Crystal & Symmetry & Functional & Result \\
\hline
H$_4$K$_6$S & Cmcm & r²SCAN+rVV10 & energy above hull 34 meV/atom; cohesive energy 2.17 eV/atom; density 1.64 g/cm³ \\
GeSbSc$_4$Te$_2$ & P2/m & DFT (r2SCAN) & unscreened plasma energy of free electrons 3.24 eV; least unscreened plasma energy over polarisations 3.06 eV; lowest plasmon 0.74 eV; width of clear window above plasmon 0.00 eV; sunlight absorbed by an opaque piece 60 %; daylight through a 10 nm film 36 % \\
Cu$_2$LaO$_4$ & C2/c & DFT (r2SCAN) & rms displacement along one axis at 0 K (La) 0.032 Å; rms displacement along one axis at 0 K (Cu) 0.038 Å; rms displacement along one axis at 0 K (O) 0.056 Å \\
AcCoIO$_6$ & P312 & DFT (r2SCAN) & field gradient Vzz (I) 1.30 ×10²¹ V/m²; field gradient's asymmetry (I) 0.33; quadrupole coupling size (I) 21.7 MHz; highest NQR line (I) 6.37 MHz; field gradient Vzz (O) 13.6 ×10²¹ V/m²; field gradient's asymmetry (O) 0.23 \\